Calculated properties

Compound & Symmetry & Method & Result \\
\hline
Nb₃Sc₂Si₃ & Amm2 & r²SCAN & resistivity times mean free path along worst axis 56.1 ×10⁻¹⁶ Ω m² \\
La2Sn5 & Cmmm & r²SCAN & resistivity times mean free path along worst axis 43.1 ×10⁻¹⁶ Ω m² \\
Sn₁₃Ba₃ & Amm2 & r²SCAN & resistivity times mean free path along worst axis 62.2 ×10⁻¹⁶ Ω m² \\
AlY₄Se₃ & Cmmm & r2SCAN+rVV10 & resistivity times mean free path along worst axis 26.9 ×10⁻¹⁶ Ω m² \\
Pt₅PdCa₆ & Cmmm & r²SCAN & resistivity times mean free path along worst axis 34.4 ×10⁻¹⁶ Ω m² \\
SrPd9Ge2 & I41/amd & r²SCAN & resistivity times mean free path along worst axis 22.9 ×10⁻¹⁶ Ω m² \\
Ga₉Pd₂Sc₃ & Immm & r²SCAN & resistivity times mean free path along worst axis 46.7 ×10⁻¹⁶ Ω m² \\
Pt₆YSb & P4/mmm & r²SCAN & resistivity times mean free path along worst axis 29.6 ×10⁻¹⁶ Ω m² \\
AgPt₃La₄ & Pmm2 & r²SCAN & resistivity times mean free path along worst axis 20.3 ×10⁻¹⁶ Ω m² \\
Ga₂Cu₂Pt & C2/m & r²SCAN & resistivity times mean free path along worst axis 14.0 ×10⁻¹⁶ Ω m² \\
MgNi2SbO6 & R3 & r2SCAN+U & resistivity times mean free path along worst axis 51.6 ×10⁻¹⁶ Ω m²; spin polarisation of current 100 % \\
La4Ru2Ag3 & C2/c & r²SCAN & resistivity times mean free path along worst axis 41.1 ×10⁻¹⁶ Ω m² \\
YPtZnAl2 & I4mm & r²SCAN & resistivity times mean free path along worst axis 15.7 ×10⁻¹⁶ Ω m² \\
Zr3Fe & Immm & r²SCAN & resistivity times mean free path along worst axis 19.4 ×10⁻¹⁶ Ω m² \\
Mo₂Ta₅Ti₅ & C2/m & r²SCAN & resistivity times mean free path along worst axis 12.4 ×10⁻¹⁶ Ω m² \\
ordered Sc₃PTe₁.₅S₀.₅ & C2/m & r²SCAN & resistivity times mean free path along worst axis 51.9 ×10⁻¹⁶ Ω m² \\